First-principles data

Q: What does r2SCAN+U give for orthorhombic U3O8 (Cmmm)?
A: The cell volume V is 337.9 Å³, the number of formula units Z is 2 and the volume per atom is 15.36 Å³.

Q: What does r2SCAN+rVV10 give for orthorhombic RbCu2I3 (Cmcm)?
A: The cell volume V (Z = 4) is 799.7 Å³.

Task: estimate the PET-MAD-S 1.6 (machine-learned potential) result for monoclinic ordered Ta0.5Nb0.5W (P2/m).
Answer: cell volume V (4 atoms) 67.52 Å³ and volume per atom 16.88 Å³

Task: estimate the HSE result for CaGeO3 (C2/c).
Answer: cell volume V 858.0 Å³ and number of atoms in the cell 60

Q: What does revPBE+D3 give for D024 ZrPd3 (P6_3/mmc)?
A: The cell volume V is 247.4 Å³ and the number of atoms in the cell is 16.

Task: estimate the r²SCAN result for orthorhombic Ti3V2Ga3 (Immm).
Answer: cell volume V (16 atoms) 243.5 Å³

Q: What does rVV10 give for trigonal NiNbTe (P3m1)?
A: The cell volume V (3 atoms) is 57.76 Å³ and the volume per atom is 19.25 Å³.

Q: What does PBE+D3(BJ) give for monoclinic TaZrTe3S (Pm)?
A: The cell volume V (Z = 1) is 152.0 Å³.

Q: What does GGA-PBE give for orthorhombic Hf3Ni4Si4 (Immm)?
A: The cell volume V is 311.3 Å³ and the number of atoms in the cell is 22.

Task: estimate the HSE result for BaPbGa4O8 (Imm2).
Answer: cell volume V 418.6 Å³ and number of atoms in the cell 28

Q: What does r²SCAN give for tetragonal Cs3Ca2I2Br5 (I4/mmm)?
A: The cell volume V (Z = 2) is 997.7 Å³.

Task: estimate the rev-vdW-DF2 result for trigonal Ge2SbScTe5 (P3m1).
Answer: cell volume V (9 atoms) 262.1 Å³ and volume per atom 29.12 Å³

Q: What does LDA give for tetragonal CrPd5P (P4/mmm)?
A: The cell volume V (Z = 1) is 98.58 Å³.

Q: What does PET-OMat-S (machine-learned potential) give for CsMoSO6 (P312)?
A: The cell volume V is 145.8 Å³ and the number of atoms in the cell is 9.

Task: estimate the r²SCAN result for Cu (Fm-3m).
Answer: cell volume V 45.79 Å³, number of atoms in the cell 4 and volume per atom 11.45 Å³

Q: What does r²SCAN give for hexagonal InAlO3 (P6_3/mmc)?
A: The cell volume V is 108.7 Å³, the number of atoms in the cell is 10 and the volume per atom is 10.87 Å³.

Q: What does r2SCAN+U+rVV10 give for monoclinic Fe2IrBr8 (Cm)?
A: The cell volume V is 637.6 Å³ and the number of atoms in the cell is 22.

Q: What does r²SCAN give for Mg3Au2Bi (P4/mmm)?
A: The cell volume V (6 atoms) is 123.4 Å³.

Task: estimate the PET-MAD-S 1.6 (machine-learned potential) result for cubic Sr3SbBr3 (Pm-3m).
Answer: cell volume V (7 atoms) 264.1 Å³

Task: estimate the PET-OMat-S (machine-learned potential) result for orthorhombic Ti2ZnN (Cmcm).
Answer: cell volume V 205.2 Å³ and number of atoms in the cell 16

Task: estimate the HSE result for tetragonal Hg4SSe2Te (I-42m).
Answer: cell volume V 478.8 Å³, number of formula units Z 2 and volume per atom 29.92 Å³

Q: What does vdW-DF give for trigonal HfPtSe3Te (P3m1)?
A: The cell volume V (6 atoms) is 166.5 Å³.

Task: estimate the revPBE result for awaruite (FeNi3).
Answer: cell volume V 45.44 Å³ and number of atoms in the cell 4

Q: What does MACE-MPA-0 (machine-learned potential) give for Ta3Ir3Ge2Si (P-6)?
A: The cell volume V is 138.2 Å³ and the number of atoms in the cell is 9.